Calculated properties

## Mn4V3Ta (#47)
DFT-r2SCAN results
d ln M/d ln V: 2.67
B: 89.4 GPa